First-principles data

When rynersonite (CaO6Ta2) is calculated with DFT-HSE06, the cell volume V is 447.8 Å³, the number of formula units Z is 4 and the volume per atom is 12.44 Å³.